Computed values

[r2SCAN+rVV10] C16H14Cl2N4OZn in P-1: electron effective mass me* (19° off the b-axis) = 2.2 m_0, me* at 13° from c = 4.5 m_0
[r2SCAN+rVV10] Ac1 Bi1 Ca1 Te1 in R3m, #160: ab-plane effective electron mass = 0.30 m_0, electron effective mass along the c axis = 0.28 m_0